Simulation summary

| formula | symmetry | case | functional | remark | result |
|---|---|---|---|---|---|
| NaEr(PO4)F | C2/m | - | DFT-r2SCAN | - | valence-band separation E_v1 − E_v2 0.00 eV |
| Ra3CaF8 | I4/mmm | - | DFT-r2SCAN | - | avg. Bader charge (Ra) 1.74 e; avg. Bader charge (Ca) 1.73 e; avg. Bader charge (F) -0.87 e |
| cubic Sc₆Mg₂N | Fm3̄m | - | DFT-r2SCAN | - | average volume per atom 21.2 A^3/atom |
| rhombohedral V₃Mn | R3̄m | - | DFT-r2SCAN | - | total magnetic moment per atom 0.00 μ_B/atom |
| monoclinic PdVB₅P₆O₂₆ | P2 | (001) surface | DFT-r2SCAN | - | E_surf 1.09 J/m^2 |
| La3NiSi2 | Pnma | - | DFT-r2SCAN | - | V_zz at the Ni nucleus 7.98 ×10²¹ V/m²; asymmetry parameter η of the Ni EFG tensor 0.44; absolute value of the nuclear quadrupole coupling constant of nickel 31.2 MHz; highest-frequency Ni NQR line 16.1 MHz |
| Zr3Mn | P4/mmm | - | DFT-r2SCAN | - | nearest-neighbour bond length d(Zr–Mn) 2.96 Å; first-neighbor distance r(Zr–Zr) 3.17 Å |
| orthorhombic LaPS | Pnma | - | r2SCAN+SOC | The undoped crystal's own electrons and holes change the coefficient by 10 μV/K or more up to 10¹⁹ per cm³ at 600 K and up to 10²⁰ at 900 K, and the second set's often at heavier doping and lower temperature too. Those values, of which some even have their sign reversed, hang on the gap, and on giving electrons and holes the same relaxation time. r2SCAN usually makes a gap too narrow. HSE06 gives these bands a gap of 0.73 eV | relaxation-time-normalized electrical conductivity of the undoped crystal parallel to the c axis at 300 K 0.00020 ×10¹⁸ per Ω m s; relaxation-time-normalized electrical conductivity of the undoped crystal parallel to the c axis at 600 K 0.053 ×10¹⁸ per Ω m s; relaxation-time-normalized electrical conductivity of the undoped crystal parallel to the c axis at 900 K 0.39 ×10¹⁸ per Ω m s |
| LiNb2O5 | Cc | (010) surface | DFT-r2SCAN | - | E_surf 0.97 J/m^2 |
| BiSb2Se4 | Cmcm | - | r2SCAN+rVV10 | - | computed electronic band gap 0.00 eV |
| orthorhombic Mg₅Se₄S | Immm | - | DFT-r2SCAN | - | K_0 69 GPa |
| tetragonal Ba₂Ca₂SbAsO | I4mm | - | r2SCAN+rVV10 | - | C11 95.3 GPa; C12 34.4 GPa; C13 22.7 GPa; C33 82.3 GPa; C44 22.8 GPa; C66 54.9 GPa |
| cubic BeP | F4̄3m | - | DFT-r2SCAN | - | average volume per atom 15.2 A^3/atom |
| wurtzite AlN | P63mc | - | r2SCAN shifted to the HSE06 gap | - | direct-transition absorption onset at α = 1 × 10⁴ cm⁻¹ 5.67 eV; computed absorption edge offset above E_g 0.07 eV; direct-transition absorption onset at α = 10 × 10⁴ cm⁻¹ 6.51 eV; optical absorption coefficient for vertical transitions at a wavelength of 589 nm 0.00 per μm; ideal solar conversion efficiency of a 0.5 micron thick PV cell without phonon-assisted absorption 0.0 % |
| triclinic ZnCoGe₂O₆ | P1̄ | - | r2SCAN+U | - | C45 1.6 GPa; C46 3.3 GPa; C56 -9.7 GPa |
| orthorhombic iron monoaluminide (FeAl) | Cmcm | - | PET-OMat-S (machine-learned potential) | - | lowest Γ-point phonon frequency excluding acoustic modes (imaginary reported as negative) 86.82 cm⁻¹ |